r²SCAN+U shifted to the HSE06 gap run on NiAsO4·H2O [C2/c] finished: theoretical blueshift of the absorption onset from the bandgap = 0.24 eV, energy at which direct absorption first reaches 10 per micrometre = 3.14 eV, 589 nm absorption coefficient due to k-conserving transitions = 0.00 per μm, theoretical maximum power conversion efficiency of a 0.5 μm thick solar cell from direct absorption = 8.0 %
r²SCAN+rVV10 shifted to the HSE06 gap run on KUI6 [C2/m] finished: theoretical blueshift of the absorption onset from the bandgap = 0.12 eV, energy at which direct absorption first reaches 10 per micrometre = 2.05 eV, 589 nm absorption coefficient due to k-conserving transitions = 11 per μm, theoretical maximum power conversion efficiency of a 0.5 μm thick solar cell from direct absorption = 24.8 %